Calculated properties

Task: estimate the DFT-HSE06 result for NaCl-type UAs (remark: doubtful).
Answer: total energy with respect to the Pm-3m structure -256.1 meV atom⁻¹